Computed values

ordered SbSI0.75Cl0.25 (space group Cm) | PET-OMat-S+D3(BJ) (machine-learned potential) | conventional cell volume (24 atoms): 703.5 Å³
PbMgSe2 (space group Pmmn) | r²SCAN+rVV10 | conventional cell volume: 230.6 Å³ | number of atoms in the cell: 8 | volume per atom: 28.82 Å³